Computed values

Crystal & Space group & Functional & Vibrational entropy (50 K) [J/(mol K)] & Vibrational entropy (100 K) [J/(mol K)] & Vibrational entropy (200 K) [J/(mol K)] & Vibrational entropy (298 K) [J/(mol K)] & Vibrational entropy (600 K) [J/(mol K)] & Vibrational entropy (1000 K) [J/(mol K)] \\
\hline
MgTa2S4 & Imm2, No. 44 & DFT-r2SCAN & 11.2 & 44.1 & 115.5 & 172.9 & 286.3 & 373.8 \\